compound & space group & functional & result \\
\hline
monoclinic In3Al2NP4 & Cm & DFT (r2SCAN) & conventional cell volume (Z = 2) 422.2 Å³ \\
monoclinic Cu2Au3Zn2 intermetallic & C2/m & DFT (r2SCAN) & conventional cell volume 214.9 Å³; number of formula units Z 2 \\
tetragonal copper zinc lead sulfide (Cu2ZnPbS4) & I-42m & PET-OMat-S (machine-learned potential) & cell volume V (16 atoms) 338.0 Å³ \\
tetragonal Y6Pd2LiAg3 intermetallic & I4mm & DFT-PBEsol & unit cell volume (Z = 2) 536.2 Å³ \\
CsCl-type CoSi & Pm-3m & r2SCAN-L & cell volume (2 atoms) 21.20 Å³ \\
rhombohedral Ge2TiSnO6 & R3m & DFT-PBEsol & cell volume (hexagonal axes, Z = 3) 384.9 Å³ \\
monoclinic iridium ditelluride & C2/m & DFT (r2SCAN) & unit cell volume 436.7 Å³; number of atoms in the cell 18 \\
triclinic ordered Al0.75Ga0.25P0.25As0.5Sb0.25 & P1 & hybrid DFT (HSE06) & conventional cell volume (8 atoms) 189.3 Å³ \\